Calculated properties

We ran HSE06 on ordered BeHgS0.5Te1.5 in Pmm2 and found that its unit cell volume is 208.0 Å³, its number of atoms in the cell is 8 and its volume per atom is 25.99 Å³.
When MoReSe4 in P-6m2 is calculated with rev-vdW-DF2, the unit cell volume (Z = 1) is 121.6 Å³.
When Zr3SiSe in Cmcm is calculated with MACE-MPA-0 (machine-learned potential), the unit cell volume is 410.0 Å³ and the number of formula units Z is 4.
We ran PET-OMat-S (machine-learned potential) on HfTa5Mn6 in Cmmm and found that its unit cell volume is 349.1 Å³ and its number of formula units Z is 2.
We ran PBE on CeTi2Ga2Sb in P4mm and found that its unit cell volume is 129.8 Å³ and its number of formula units Z is 1.
We ran HSE06 on LiAgS in Cmme and found that its unit cell volume (12 atoms) is 231.9 Å³ and its volume per atom is 19.32 Å³.
When YBiO3 in R3c is calculated with r2SCAN, the unit cell volume (hexagonal axes) is 477.0 Å³ and the number of atoms in the cell is 30.
When SnZnS2 in P4/mmm is calculated with PET-OMAD-S (machine-learned potential), the unit cell volume is 78.98 Å³ and the number of atoms in the cell is 4.